Computed values

Formula & Symmetry & Method & Result \\
\hline
AlB2-type magnesium diboride & P6/mmm & revPBE+D3 & unit cell volume 27.48 Å³; number of formula units Z 1 \\
beta-cobalt dihydroxide & - & r2SCAN+rVV10 & cell volume (5 atoms) 38.95 Å³; volume per atom 7.790 Å³ \\
Ag3Al & R-3m & HSE12s & unit cell volume (hexagonal axes, 12 atoms) 207.8 Å³ \\
Ag₃Hg₂Zr₃ & Pmm2 & PET-OMat-S (machine-learned potential) & unit cell volume (Z = 1) 164.5 Å³ \\
Al₉Nb₂Ti & Fmmm & r2SCAN+SOC & cell volume 755.3 Å³; number of atoms in the cell 48 \\
double perovskite Ba₂CoO₆W & - & PBE+D3 & unit-cell volume 530.4 Å³; number of formula units Z 4 \\
Zr2TaC2N & I4/mmm & PBEsol & cell volume (12 atoms) 142.3 Å³; volume per atom 11.86 Å³ \\
Cd₄PbSe₅ & Imm2 & HSE06 & unit cell volume 619.0 Å³; number of atoms in the cell 20 \\